Computed values

formula & space group & case & theory & remark & result \\
\hline
RbGeBr$_{3}$ & Pna2$_{1}$ & - & r²SCAN+rVV10 & - & average Bader volume of Rb 29.1 Å3; average Bader volume of Ge 19.1 Å3; average Bader volume of Br 39.9 Å3 \\
K2LiBO3 & C2 & - & r2SCAN & - & maximum squared thickness-shear coupling factor 1.5 %; max. e31,f (clamped film) 0.20 C m⁻²; maximum energy harvesting figure of merit 0.53 GPa \\
GaSe$_{2}$ & P-1 & - & r²SCAN+rVV10 & - & gallium electric field gradient (V$_{zz}$) -6.37 ×10²¹ V/m²; gallium electric field gradient (EFG) asymmetry parameter 0.41; absolute value of the nuclear quadrupole coupling constant of gallium 26.3 MHz; highest NQR transition frequency for Ga 13.5 MHz \\
amorphous WO3 & - & O vacancy, mean over sites, Fermi level at the valence band's top, against O2 molecules & r2SCAN & the same calculation in HSE06 failed its lab check; a learned potential made the glass & ΔH$_{f}$ of the defect, charge state +2 -1.73 eV; ΔH$_{f}$ of the defect, charge state 0 3.28 eV \\
CsLiTcI$_{6}$ & P312 & - & r²SCAN+rVV10 & - & convex hull distance ΔE$_{hull}$ 91 meV/atom; cohesive energy per atom 2.76 eV/atom; density ρ 4.20 g/cm³; ΔH$_{f}$ (incl. SOC) -0.771 eV/atom \\
Zr$_{3}$Fe$_{8}$Co & R3m & - & r2SCAN & - & Co magnetic moment 2.04 Bohr magnetons \\
amorphous Hf$_{26.2}$La$_{6.5}$Si$_{1.7}$O$_{65.6}$ & - & - & r²SCAN+rVV10 & a learned potential made the glass & density ρ 8.63 g/cm³ \\
LiInNpCl$_{6}$ & P-31c & - & r²SCAN+rVV10 & - & calculated smallest direct gap 1.18 eV; calculated band gap in the presence of spin-orbit coupling 1.08 eV \\
Cu$_{2}$SbPS$_{8}$ & C2 & - & HSE06+D3(BJ) & doubtful & effective mass of electrons 0.79 mₑ \\
CuV2O6 & C2/c & - & r²SCAN+U & - & convex hull distance ΔE$_{hull}$ 7 meV/atom; density ρ 3.67 g/cm³ \\
Sn$_{2}$Ge$_{3}$Se$_{6}$ & C2 & - & r2SCAN & - & mean atomic volume 25 Å³/atom \\
CaAlO(BO$_{3}$) & Ccc2 & - & HSE06 & - & calculated smallest direct gap 6.59 eV; calculated band gap in the presence of spin-orbit coupling 6.59 eV \\
Sc2Co5InB2 & P4/mbm & - & r2SCAN & - & maximum ρλ over the transport axes 60.0 ×10⁻¹⁶ Ω m²; transport spin polarisation 3 % \\
Bi$_{2}$AuO$_{5}$ & P4/ncc & - & r2SCAN & - & R(450 nm) 20 %; R(550 nm) 20 %; R(633 nm) 20 %; R(650 nm) 20 % \\
monoclinic alumina(100) on top of hexagonal tungsten mononitride (10-10) & - & - & r²SCAN+rVV10 & this method missed its lab check & normal component of the film's electronic dielectric tensor 3.02 \\
FeBAs$_{2}$O$_{6}$ & C2/c & - & r²SCAN+U+rVV10 & - & convex hull distance ΔE$_{hull}$ 139 meV/atom; density ρ 4.09 g/cm³ \\
KV4O9 & Pc & - & r²SCAN+U & - & bulk modulus 33 GPa \\
ordered Mg$_{0.2}$Zn$_{0.8}$Te & P3m1 & - & r2SCAN & - & net magnetic moment μ 0.0 Bohr magnetons per atom \\
SrZrSi3O9 & P-6c2 & - & r2SCAN & - & mass-specific isochoric heat capacity at 298 K 0.565 J/(g K) \\
LiScAuAl & F-43m & - & mBJ & - & orientationally averaged effective hole mass (harmonic average) 0.477 mₑ \\
Li$_{3}$Ba$_{2}$TaN$_{4}$ & C2/c & conduction-band electrons & r²SCAN+SOC & - & Seebeck coefficient at 900 K and a carrier concentration of 1e+18 cm⁻³ -759 μV K⁻¹; Seebeck coefficient at 900 K and a carrier concentration of 1e+19 cm⁻³ -560 μV K⁻¹; Seebeck coefficient at 900 K and a carrier concentration of 1e+20 cm⁻³ -363 μV K⁻¹; Seebeck coefficient at 900 K and a carrier concentration of 1e+21 cm⁻³ -170 μV K⁻¹ \\
Th5SiSe5 & C2/m & - & r2SCAN & - & bulk modulus 75 GPa \\
wurtz-stannite Cu$_{2}$HgSiSe$_{4}$ & - & hole carriers & r²SCAN+SOC & The undoped crystal's own electrons and holes change the coefficient by 10 μV/K or more up to 10¹⁹ per cm³ at 600 K and up to 10²⁰ at 900 K, and the second set's often at heavier doping and lower temperature too. Those values, of which some even have their sign reversed, hang on the gap, and on giving electrons and holes the same relaxation time. r2SCAN usually makes a gap too narrow. HSE06 gives these bands a gap of 1.01 eV & maximum power factor divided by relaxation time at room temperature 8.5 ×10¹⁰ W/(m K² s); maximum power factor divided by relaxation time at 600 K 27 ×10¹⁰ W/(m K² s); maximum power factor divided by relaxation time at 900 K 42 ×10¹⁰ W/(m K² s) \\
amorphous GeTeSe (atomic ratio Ge:Te:Se = 7:65:28) & - & - & r²SCAN+rVV10 & a learned potential made the glass & density ρ 5.298 g/cm³; tensile modulus 18.143 GPa; average CN 2.324; average bond length 2.668 Å; per-atom formation energy 0.051 eV/atom \\
Zr2NH2 & P-3m1 & - & r2SCAN & - & Im ε$_{inter}$ at ħω = 3 eV 8.5; Im ε$_{inter}$ at ħω = 5 eV 3.0 \\
Ru3GaGe2 & P4/mmm & - & r2SCAN & - & CIELAB lightness L* 72; a* -2; CIELAB b* -6 \\
RbFe(SeO$_{3}$)(SeO$_{4}$) & R-3m & - & r²SCAN+U and HSE06 & has imaginary modes & electronic dielectric constant 3.10; optical index n 1.76; linear birefringence 0.234; below-gap reflectance 0.076; electronic polarizability 17.2 Å³ per formula unit; highest infrared-active longitudinal optical mode frequency 974 cm⁻¹ \\
CaZr2TeO8 & Cmmm & N on O's site, site 4j at 0 0.28 0.5, in the growth that favours it most & r²SCAN with HSE06 band edges & - & defect formation energy E^f for a mid-gap Fermi level 4.33 eV \\
NbSi & Cmcm & (112) surface & r2SCAN & - & γ$_{surf}$ 1.8 J/m^2 \\
Pa2Fe3Co & Cm & - & r2SCAN & - & modulus of rigidity 35 GPa; tensile modulus 95 GPa \\
amorphous Y0.8Si0.2O1.6 on InGaSb2 & - & - & r2SCAN & a learned potential made the glass; this method failed its lab check & mass density of the insulator 4.620 g/cm³; optical permittivity of the dielectric 3.504 \\
HgCdAs2P2 & C2 & - & r²SCAN+rVV10 with the gap of HSE06, with independent particles & - & k$_{film}$(365 nm) 2.66; refractive index n of the film at 365 nm 3.83 \\